NaSr2IO6 (P21/c), at 300 K; r2SCAN; median mean free path (MFP) of heat-conducting phonons 24 nm; median v_g of heat-carrying phonons 2.8 km s⁻¹; median lifetime of heat-carrying phonons 8.6 ps
CsDyZnSe3 (Cmcm), at 300 K; r2SCAN+rVV10; median mean free path (MFP) of heat-conducting phonons 15 nm; median v_g of heat-carrying phonons 1.5 km s⁻¹; median lifetime of heat-carrying phonons 11 ps
Al5As2PSe3 (Pmm2, orthorhombic), at 300 kelvin; r2SCAN; median mean free path (MFP) of heat-conducting phonons 110 nm; median v_g of heat-carrying phonons 2.4 km s⁻¹; median lifetime of heat-carrying phonons 42 ps
Ca2NbO6Rh (P21/c, monoclinic), at 600 kelvin; r2SCAN; median mean free path (MFP) of heat-conducting phonons 17 nm; median v_g of heat-carrying phonons 3.7 km s⁻¹; median lifetime of heat-carrying phonons 3.9 ps
AlO3Sn (P-31m, trigonal), at 300 kelvin; r2SCAN; median mean free path (MFP) of heat-conducting phonons 190 nm; median v_g of heat-carrying phonons 3.7 km s⁻¹; median lifetime of heat-carrying phonons 44 ps
AlO3Sc perovskite, at 600 kelvin; r2SCAN; median mean free path (MFP) of heat-conducting phonons 15 nm; median v_g of heat-carrying phonons 4.9 km s⁻¹; median lifetime of heat-carrying phonons 2.4 ps
AsBaMnO6 (P312, trigonal), at 600 kelvin; r2SCAN+U; median mean free path (MFP) of heat-conducting phonons 8.0 nm; median v_g of heat-carrying phonons 2.7 km s⁻¹; median lifetime of heat-carrying phonons 3.5 ps
BaSrMnS3 (Pnma), at 600 K; r2SCAN+rVV10; median mean free path (MFP) of heat-conducting phonons 8.5 nm; median v_g of heat-carrying phonons 2.3 km s⁻¹; median lifetime of heat-carrying phonons 3.7 ps
Cr2O5Ti (Cmcm, orthorhombic), at 600 kelvin; r2SCAN+U; median mean free path (MFP) of heat-conducting phonons 45 nm; median v_g of heat-carrying phonons 4.2 km s⁻¹; median lifetime of heat-carrying phonons 8.4 ps
BiCa2O6Sc (P21/c, monoclinic), at 300 kelvin; r2SCAN; median mean free path (MFP) of heat-conducting phonons 42 nm; median v_g of heat-carrying phonons 3.3 km s⁻¹; median lifetime of heat-carrying phonons 8.7 ps
Cs3S4Ta (Pnma, orthorhombic), at 300 kelvin; r2SCAN+rVV10; median mean free path (MFP) of heat-conducting phonons 2.8 nm; median v_g of heat-carrying phonons 1.0 km s⁻¹; median lifetime of heat-carrying phonons 2.9 ps
Ga5La3MnO14 (P321, trigonal), at 300 kelvin; r2SCAN+U; median mean free path (MFP) of heat-conducting phonons 5.3 nm; median v_g of heat-carrying phonons 2.4 km s⁻¹; median lifetime of heat-carrying phonons 2.2 ps